Simulation summary

Calculations on BaCu3Se3 (space group Pm-3n) with DFT-r2SCAN yield a K0 of 66 GPa.

With DFT-r2SCAN, we obtain for Ni7Fe10TiO24 (space group C2/m) a K0 of 201 GPa.

With DFT-r2SCAN, we obtain for O24Ru4Sr11 (space group I4_1/a) a K0 of 102 GPa.

Calculations on CuNiRu2 (space group Pmm2) with DFT-PBEsol yield a K0 of 261 GPa.

With DFT-r2SCAN, we obtain for Cs2O4Ru (space group Pnma) a K0 of 23 GPa.

With PET-OMat-S (machine-learned potential), we obtain for CsCuCdTe2 (space group Cmme) a K0 of 13 GPa.

With DFT-r2SCAN, we obtain for AuZn2Zr (space group Cmcm) a K0 of 126 GPa.

As measured, BaTiO3 (Pm-3m) has a bulk modulus of 200 GPa (cubic perovskite). With DFT (LDA), we obtain for cubic BaTiO3 (space group Pm-3m) a K0 of 196 GPa.